We ran r2SCAN on Mg6CrS8 in Fm-3m and found that its permittivity at 633 nm (ε1) is 4.0 and its permittivity at 633 nm (ε2) is 0.77.

When La3Mg4Rh4 in Immm is calculated with r2SCAN, the permittivity at 633 nm (ε1) is -4.2 and the permittivity at 633 nm (ε2) is 26.

We ran r2SCAN on Sr2CuSn3 in Fmmm and found that its permittivity at 633 nm (ε1) is 5.7 and its permittivity at 633 nm (ε2) is 24.

We ran r2SCAN on YPdPb in P-62m, no. 189 and found that its permittivity at 633 nm (ε1) is -2.0 and its permittivity at 633 nm (ε2) is 21.

We ran r2SCAN on La2IrAgGe4 in Amm2, no. 38 and found that its permittivity at 633 nm (ε1) is 1.1 and its permittivity at 633 nm (ε2) is 16.

When Y2InSn in P21/m is calculated with r2SCAN, the permittivity at 633 nm (ε1) is 6.5 and the permittivity at 633 nm (ε2) is 14.

We ran r2SCAN on CaVMnP2 in I-4m2, no. 119 and found that its permittivity at 633 nm (ε1) is 7.1 and its permittivity at 633 nm (ε2) is 12.

We ran r2SCAN on TiPt2Cu in I4/mmm, no. 139 and found that its permittivity at 633 nm (ε1) is 13 and its permittivity at 633 nm (ε2) is 30.

When Ca2NiSn3 in Cm, no. 8 is calculated with r2SCAN, the permittivity at 633 nm (ε1) is -0.63 and the permittivity at 633 nm (ε2) is 21.

When Mg5Au4Bi in P4/mmm, no. 123 is calculated with r2SCAN, the permittivity at 633 nm (ε1) is -26 and the permittivity at 633 nm (ε2) is 14.

When Ca4RhCuZn2 in P-6m2, no. 187 is calculated with r²SCAN+rVV10, the permittivity at 633 nm (ε1) is -8.9 and the permittivity at 633 nm (ε2) is 8.4.

We ran r2SCAN on Ca2AgZn2P3 in P63/mmc and found that its permittivity at 633 nm (ε1) is 15 and its permittivity at 633 nm (ε2) is 2.0.

We ran r²SCAN+rVV10 on Ag2HgGeSe4 in I-42m, no. 121 and found that its permittivity at 633 nm (ε1) is 7.9 and its permittivity at 633 nm (ε2) is 5.9.

When Zr3CP in Cmcm, no. 63 is calculated with r2SCAN, the permittivity at 633 nm (ε1) is 2.1 and the permittivity at 633 nm (ε2) is 19.

We ran r2SCAN on YbYAgS3 in C2/m and found that its permittivity at 633 nm (ε1) is 6.8 and its permittivity at 633 nm (ε2) is 1.4.

We ran r2SCAN on In4Ga4Sn in I4/mmm, no. 139 and found that its permittivity at 633 nm (ε1) is -46 and its permittivity at 633 nm (ε2) is 20.

We ran r2SCAN on ZrIr5Al4 in P4/mmm, no. 123 and found that its permittivity at 633 nm (ε1) is 4.8 and its permittivity at 633 nm (ε2) is 19.

When CaSc2In9 in P4/mmm, no. 123 is calculated with r2SCAN, the permittivity at 633 nm (ε1) is -20 and the permittivity at 633 nm (ε2) is 25.

When LiBaTl4 in Cmcm is calculated with r2SCAN, the permittivity at 633 nm (ε1) is -16 and the permittivity at 633 nm (ε2) is 15.

We ran r2SCAN on TaNiIrPt in I-4m2, no. 119 and found that its permittivity at 633 nm (ε1) is 9.8 and its permittivity at 633 nm (ε2) is 20.

When Nb2Se3 in P3m1 is calculated with r²SCAN+rVV10, the permittivity at 633 nm (ε1) is 9.9 and the permittivity at 633 nm (ε2) is 11.

When rock-salt NdTe is calculated with r²SCAN+rVV10, the permittivity at 633 nm (ε1) is -1.3 and the permittivity at 633 nm (ε2) is 2.0.

We ran r2SCAN on TmCo2Si2 in I4/mmm, no. 139 and found that its permittivity at 633 nm (ε1) is -3.4 and its permittivity at 633 nm (ε2) is 15.

When RuPdAs in F-43m, no. 216 is calculated with r2SCAN, the permittivity at 633 nm (ε1) is -3.9 and the permittivity at 633 nm (ε2) is 15.